When LaVO4 in No. 88 (calculated at 600 K) is calculated with r2SCAN meta-GGA, the lattice contribution to the thermal conductivity along a within one grain of size 100 nm is 2.5 W m-1 K-1, the lattice contribution to the thermal conductivity along b within one grain of size 100 nm is 2.5 W m-1 K-1 and the lattice thermal conductivity κL of an individual 100 nm crystallite along the c axis is 2.0 W m-1 K-1.
We ran r2SCAN+rVV10 on C17H11Cl2N3O in P-1 and found that its closest C–H contact distance is 1.08 Å, its closest C–O contact distance is 1.23 Å, its closest C–N contact distance is 1.32 Å, its C–C nearest-neighbor distance is 1.35 Å and its closest C–Cl contact distance is 1.73 Å.
We ran r2SCAN+rVV10 on Tl2Au2P2Se6 in No. 12 and found that its Tl 6s orbital occupancy per atom is 2.0, its centre of gravity of the occupied Tl 6s states with respect to the top of the valence band is -4.41 eV, its Tl 6p orbital occupancy per atom is 1.0, its Au 5d orbital occupancy per atom is 9.6, its centre of gravity of the occupied Au 5d states with respect to the top of the valence band is -3.44 eV and its P 3p orbital occupancy per atom is 3.0.
We ran r2SCAN with HSE06 band edges on a selenium-for-bromine substitution (SeBr) in Ba2(BO3)Br in No. 164 (remark: further charges may be stable) and found that its zero-phonon energy for electron capture at a centre of charge 0 is 3.50 eV, its reorganization energy for electron capture by the q = 0 defect is 0.72 eV, its mean energy of the phonons coupled to electron capture by a center of charge 0 is 33 meV, its lower bound on the HR factor for electron capture at charge 0 is 22.0, its classical energy barrier to non-radiative electron capture by the defect in charge state 0 is 2.69 eV and its photoluminescence peak energy for radiative recombination of a conduction-band electron with the defect in charge state 0 is 2.78 eV.
We ran HSE06 hybrid DFT on Li3UO4 in No. 139 and found that its high-frequency dielectric constant ε∞ is 3.79, its index of refraction is 1.95, its optical birefringence is 0.014, its R (below Eg) is 0.103 and its electronic polarizability αe is 9.63 Å³ per formula unit.
When CsRbAu2O4 in No. 38 (P = 2 GPa) is calculated with DD-r2SCANH, the computed smallest valence-to-conduction band gap at the same k-point is 5.194 eV.
When RbMgSbBr6 in No. 149 is calculated with r2SCAN+D3(BJ)-ATM, the softest optical mode frequency at q = 0 (negative if unstable) is 23.19 cm-1, the average electronic part of the relative permittivity is 3.385, the zero-frequency electronic refractive index (directional average) is 1.840 and the birefringence (ne − no) is -0.186.
We ran r2SCAN meta-GGA on Nb3O7F in No. 62 and found that its fluorine electric field gradient (Vzz) is 8.31 ×10²¹ V/m² and its fluorine electric field gradient (EFG) asymmetry parameter is 0.18.
When monoclinic Sr2FeWO6 is calculated with r2SCAN+U, the stiffness coefficient c11 is 222 GPa, the stiffness coefficient c12 is 94.0 GPa, the stiffness coefficient c13 is 127 GPa, the stiffness coefficient c22 is 190 GPa, the stiffness coefficient c23 is 109 GPa and the stiffness coefficient c33 is 228 GPa.
We ran r2SCAN meta-GGA on GdTa3O9 in No. 11 and found that its electron band mass is 1.10 m_e.
When Cd vacancy in HgCd3Te4 in I-42m (site 2b at 0 0 0.5) is calculated with HSE06 hybrid DFT (remark: further charges may be stable), the (2+/0) transition level above the valence band is 0.22 eV, the (2+/0) transition level below the conduction band is 0.93 eV, the (0/2-) transition level above the valence band is 0.54 eV and the (0/2-) transition level below the conduction band is 0.61 eV.
We ran r2SCAN meta-GGA on ordered Mg3In0.5Ga0.5 in No. 12 and found that its stiffness coefficient c46 is -1.0 GPa.
When Cu2P8Se3I2 in Pbcm is calculated with HSE06 hybrid DFT, the computed band gap is 2.19 eV.
We ran r2SCAN meta-GGA on ordered In0.5Ga0.5Te in No. 156 and found that its computed smallest valence-to-conduction band gap at the same k-point is 0.670 eV.
When TaZnAl2 in No. 139 is calculated with BEEF-vdW, the DOS near EF (about ±0.2 eV) is 0.409 states/eV per atom, the ⟨vF⟩ is 4.758 10⁵ m/s, the ħω_p (directional average) is 4.074 eV, the intraband plasma energy for polarisation parallel to the basal plane is 4.199 eV, the c-axis Drude plasma frequency is 3.810 eV and the bulk resistivity × MFP, directional mean is 15.40 10⁻¹⁶ Ω m².
When n-type conduction in Ag2InAlTe4 in No. 82 is calculated with HSE06 + SOC, the (S²σ/τ)_max at T = 300 K subject to abs(S) ≥ 100 μV/K is 1.3 ×10¹⁰ W/(m K² s), the (S²σ/τ)_max at T = 600 K subject to abs(S) ≥ 100 μV/K is 4.4 ×10¹⁰ W/(m K² s) and the (S²σ/τ)_max at T = 900 K subject to abs(S) ≥ 100 μV/K is 18 ×10¹⁰ W/(m K² s).
We ran r2SCAN+D3(BJ) on cinnabar (HgS) (biaxially strained by -1.6% in the (11-20) plane) and found that its softest optical mode frequency at q = 0 (negative if unstable) is 37.41 cm-1.
We ran r2SCAN meta-GGA on CrMnFeGa in No. 216 and found that its calculated density is 7.54 g/cm^3.
When La2IrIn in No. 123 is calculated with r2SCAN meta-GGA, the La 5d projected DOS at the Fermi level (states/eV per La atom) is 0.62, the La 4f projected DOS at the Fermi level (states/eV per La atom) is 0.075, the Ir 5d projected DOS at the Fermi level (states/eV per Ir atom) is 0.43, the In 5s projected DOS at the Fermi level (states/eV per In atom) is 0.048 and the In 5p projected DOS at the Fermi level (states/eV per In atom) is 0.50.
When C4H18Cl2CuN10O2 in No. 2 is calculated with r2SCAN+rVV10, the ΔE_hull is 53 meV atom⁻¹, the E_coh is 4.06 eV/atom and the calculated density is 1.85 g/cm^3.
We ran r2SCAN+rVV10 with HSE06 band edges on hexagonal BN(0001) on orthorhombic YF3(010) and found that its ΔEv (BN relative to YF3) is 3.90 eV and its ΔEc (BN relative to YF3) is -0.90 eV.
When Sc6AuZn5 in No. 65 is calculated with r2SCAN meta-GGA, the Sc 3d orbital occupancy per atom is 2.1, the barycentre of the filled part of the Sc 3d band referenced to the Fermi energy is -1.71 eV, the Au 5d orbital occupancy per atom is 9.5, the barycentre of the filled part of the Au 5d band referenced to the Fermi energy is -5.35 eV, the Zn 3d orbital occupancy per atom is 9.9 and the barycentre of the filled part of the Zn 3d band referenced to the Fermi energy is -7.29 eV.
When Ag5InTe4 in P-42m is calculated with r2SCAN+rVV10, the calculated density is 6.86 g/cm^3, the energy above the convex hull of competing phases is 98 meV atom⁻¹, the E_coh is 2.91 eV/atom and the electronic DOS g(EF) is 0.10 per eV per atom.
We ran HSE06 hybrid DFT on CsRbAg6TeS3 in Cm and found that its GH is 4.68 GPa, its VRH Young's modulus is 12.08 GPa, its energy relative to the composition-weighted average of CsRbAg6Te4 and CsRbAg6S4 in their C2/m forms is 1.238 meV atom⁻¹, its VRH Poisson's ratio is 0.289, its polycrystalline longitudinal sound velocity is 1.898 km s⁻¹ and its shear sound speed (polycrystalline) is 1.034 km s⁻¹.